DFT results

formula & system & theory & remark & result \\
\hline
low quartz (SiO2) & pair made of Si-site Al and a Li interstitial defect & HSE06 & some electrons of Al_Si–Li_i(-2) may be the host's own; the host may rearrange around Li_i(-1) & E_bind for Fermi level at the conduction band minimum (> 0 is attractive) -0.47 eV \\
monoclinic HfO2 & pair made of Hf-site Mg and Hf-site Sc & PBE0 & the host may rearrange around Mg_Hf–Sc_Hf(+2); the host may rearrange around Mg_Hf(+1); the host may rearrange around Sc_Hf(+1) & E_bind for Mg_Hf^{+} + Sc_Hf^{+} → (Mg_Hf-Sc_Hf)^{2+} (> 0 is attractive) 0.68 eV \\